At the r2SCAN level, the (100) face of orthorhombic La₄As₂O₃S₆ (Iba2) (outermost layer As (out of AsS), subsurface S, S, S (out of AsS) and La, from the bulk band edges) shows a surface ionization energy of 5.1 eV.
At the r2SCAN+U level, FeSc2SnO6 (P1) shows a highest phonon frequency of 688 cm-1, a highest longitudinal phonon frequency at gamma of 687 cm-1, a mean phonon frequency of 353 cm-1, a Debye temperature of the mean phonon frequency of 677 K, a widest phonon gap of 6 cm-1 and a zero point energy of 65.7 meV/atom.
At the r2SCAN level, rhombohedral BiNbSe₂ (R-3m) shows an absorption of a small sphere in water (400 to 700 nm) of 25 μm²/μm³ and an absorption of a small sphere in water (700 to 1350 nm) of 4.9 μm²/μm³.
At the HSE06 with spin–orbit coupling level, conduction-band electrons in monoclinic RbNaTiO₃ (C2/c) shows a Seebeck coefficient at 600 K (doping 1e+18 per cm³) of -694 μV/K, a Seebeck coefficient at 600 K (doping 1e+19 per cm³) of -496 μV/K, a Seebeck coefficient at 600 K (doping 1e+20 per cm³) of -302 μV/K and a Seebeck coefficient at 600 K (doping 1e+21 per cm³) of -128 μV/K.
At the r2SCAN level, La3Rh7Ge2 (R-3m) shows an absorption of a small sphere in water (400 to 700 nm) of 14 μm²/μm³ and an absorption of a small sphere in water (700 to 1350 nm) of 3.3 μm²/μm³.
According to HSE06 with spin–orbit coupling, hole-type charge carriers in B1 lanthanum bismuthide has a highest power factor over relaxation time (300 K) of 3.7 ×10¹⁰ W/(m K² s), a highest power factor over relaxation time (600 K) of 9.5 ×10¹⁰ W/(m K² s) and a highest power factor over relaxation time (900 K) of 14 ×10¹⁰ W/(m K² s).
According to r2SCAN with HSE06 band edges, a fluorine substitutional on oxygen (F_O) in corundum-type Mg₄Ta₂O₉ (P-3c1) (site 6f at 0.29 0 0.25) has a transition level above valence band (+1/0) of 4.80 eV and a transition level below conduction band (+1/0) of 1.16 eV.
At the r2SCAN+rVV10 level, the (001) surface of AgIn3Sb2Te2 (P-4m2) (ending in half a plane of Ag over Te) shows a surface energy of 0.3 J/m².
According to HSE06, rhombohedral Pb₃As₄O₉ (R3) has a volume of 22 Å³ per atom.
At the r2SCAN level, Y2Mg17Ru4 (I-42m) shows a states at the Fermi level per eV per atom of its element (Y 4d) of 0.67 and a states at the Fermi level per eV per atom of its element (Ru 4d) of 0.80.
According to r2SCAN+rVV10 with HSE06 band edges, interstitial Sb in Ga4SbAs3 (P-43m) (in the growth that favours it most) has a formation energy with Fermi level at valence band top (charge +3) of 3.73 eV, a formation energy with Fermi level at valence band top (charge +2) of 3.53 eV and a formation energy with Fermi level at valence band top (charge +1) of 3.27 eV.
At the r2SCAN level, orthorhombic ZnPtRh₂O₆ (Cmmm) shows an interband ε2 (3 eV) of 6.9 and an interband ε2 (5 eV) of 7.6.
According to r2SCAN+U, tetragonal Na₂VO(P₂O₇) (P4bm) has a hole mass (in the ab plane) of 4.3 m_e.
According to r2SCAN with spin–orbit coupling, ZrFePt2 (P4/mmm) has a magnetic anisotropy constant of 1.66 MJ/m³, a magnetic anisotropy energy of 0.65 meV per magnetic atom, a magnetic anisotropy field of 11 T, a magnetic hardness parameter of 3.80, a bound on the energy product of 29 kJ/m³ and a spin magnetisation of 0.38 T.
According to r2SCAN, hexagonal Ti₂AlB₆ (P6/mmm) has an absorption of a small sphere in water (400 to 700 nm) of 14 μm²/μm³ and an absorption of a small sphere in water (700 to 1350 nm) of 4.8 μm²/μm³.
According to r2SCAN+U+rVV10, trigonal KTl₃Mn₂Cl₉ (P-3m1) has a mean Bader basin volume (K) of 20.9 Å³, a mean Bader basin volume (Tl) of 31.8 Å³, a mean Bader basin volume (Mn) of 10.1 Å³ and a mean Bader basin volume (Cl) of 29.0 Å³.